First-principles data

We ran r2SCAN meta-GGA on Ga<sub>2</sub>Zn<sub>3</sub>CdAg<sub>2</sub>S<sub>8</sub> (P1) (uniaxial [010] strain of -3%) and found that its CBM effective mass is 0.19 m_0.
We ran vdW-DF-C09 on GaIn<sub>2</sub>Sc<sub>3</sub>N<sub>6</sub> (P3m1) and found that its CBM effective mass is 0.21 m_0.
When Rb<sub>2</sub>Ga<sub>2</sub>O<sub>7</sub>H<sub>6</sub> (Aea2) is calculated with r2SCAN meta-GGA, the CBM effective mass is 0.46 m_0.
When CsK2OCl (P4/mmm) is calculated with r²SCAN+rVV10, the CBM effective mass is 0.45 m_0.
We ran r2SCAN meta-GGA on CoLaN<sub>3</sub> (C2/m) and found that its CBM effective mass is 1.90 m_0.
We ran r²SCAN+rVV10 on C<sub>10</sub>H<sub>14</sub>Cl<sub>4</sub> (P2<sub>1</sub>) and found that its CBM effective mass is 4.30 m_0.
We ran r²SCAN+rVV10 on DyTlK<sub>2</sub>I<sub>6</sub> (R3) and found that its CBM effective mass is 0.97 m_0.
We ran HSE06 hybrid DFT on PtSr<sub>2</sub>O<sub>4</sub> (Cmmm) and found that its CBM effective mass is 1.45 m_0.
When CaSrS<sub>2</sub>O<sub>8</sub> (R-3) (uniaxial [0001] strain of -1.6%) is calculated with r2SCAN meta-GGA, the CBM effective mass is 0.49 m_0.
When Na<sub>3</sub>I<sub>2</sub>Cl (Immm) is calculated with r²SCAN+rVV10, the CBM effective mass is 0.32 m_0.
When Sb<sub>4</sub>Se<sub>4</sub>BrCl<sub>3</sub> (Cm) is calculated with r²SCAN+D3(BJ)-ATM, the CBM effective mass is 0.31 m_0.
When monoclinic Nb2SrFr2O7 (C2/m, monoclinic) is calculated with r2SCAN meta-GGA, the CBM effective mass is 0.62 m_0.